DFT results

| compound | space group | theory | result |
|---|---|---|---|
| BeHgCdTe3 | Imm2 | SevenNet-0 (machine-learned potential) | cell volume (Z = 2) 374.7 Å³ |
| Li2GaAlO4 | C2/m | r2SCAN meta-GGA | cell volume 134.6 Å³; number of formula units Z 2 |
| FeRh2Al | P4/mmm | r2SCAN+rVV10 | cell volume 52.95 Å³; number of formula units Z 1; volume per atom 13.24 Å³ |
| α-ZnAl2S4 | - | DFT (PBEsol) | cell volume 992.9 Å³; number of atoms in the cell 56 |
| ZnAl4Sb4S | R3m | PET-OMat-S (machine-learned potential) | cell volume (hexagonal axes, Z = 3) 853.2 Å³ |
| TiMoN2 | P4/mmm | DFT (PBE) | cell volume (4 atoms) 39.57 Å³; volume per atom 9.893 Å³ |
| Cu6Mn9O20 | P-1 | r2SCAN+U | cell volume (Z = 2) 728.0 Å³ |
| TaVMoO8 | Cm | PET-OMat-S (machine-learned potential) | cell volume 302.7 Å³; number of formula units Z 2 |
| 3C-Ag | - | r2SCAN meta-GGA | cell volume (4 atoms) 69.20 Å³ |
| LiLa2ReO6 | P21/c | SevenNet-l3i5 (machine-learned potential) | cell volume (Z = 2) 257.8 Å³ |
| Sr4O(SeO3)Se2 | Pm | r2SCAN meta-GGA | cell volume 243.5 Å³; number of formula units Z 1; volume per atom 22.14 Å³ |
| cubic GaP | - | PET-OMat-S+D3(BJ) (machine-learned potential) | cell volume (Z = 4) 161.4 Å³ |